Calculated properties

Sc2S2Se [Immm] was studied in LDA, where its unit-cell volume (Z = 2) equals 212.2 Å³.

Sr5O4 [I4/m] was studied in r2SCAN, where its unit cell volume equals 362.9 Å³, its number of formula units Z equals 2 and its volume per atom equals 20.16 Å³.

Cs2GaH3P4O14 [P2_1/c] was studied in r2SCAN, where its cell volume (48 atoms) equals 679.2 Å³.

Sc3VP4 [P3m1] was studied in HISS, where its unit cell volume equals 141.1 Å³ and its number of atoms in the cell equals 8.

Within HSE06+D3(BJ), C14H16Ag2N6O8 [P-1] is found to have a unit-cell volume of 466.6 Å³ and a number of formula units Z of 1.

Within optB88-vdW, Al3Co [Pm-3m] is found to have a cell volume of 54.41 Å³, a number of atoms in the cell of 4 and a volume per atom of 13.60 Å³.

lithium orthothiostannate (Li4SnS4) [I-42m] was studied in PET-OMAD-S (machine-learned potential), where its cell volume V (18 atoms) equals 377.0 Å³.

Within r2SCAN, Sr2ZnN2O8 [C2/m] is found to have a unit cell volume of 341.0 Å³, a number of atoms in the cell of 26 and a volume per atom of 13.11 Å³.

Within r2SCAN+rVV10, As4Se5I2 [R-3m] is found to have a cell volume (hexagonal axes) of 860.3 Å³ and a number of formula units Z of 3.

Sc3AuIn2 [P4/mmm] was studied in LDA, where its volume of the conventional unit cell equals 120.4 Å³, its number of formula units Z equals 1 and its volume per atom equals 20.07 Å³.

chalcopyrite CuBSe2 [I-42d] was studied in PET-MAD-S 1.6 (machine-learned potential), where its cell volume (Z = 4) equals 270.7 Å³.

CoAuZn3 [P3m1] was studied in LDA, where its conventional cell volume (5 atoms) equals 71.99 Å³.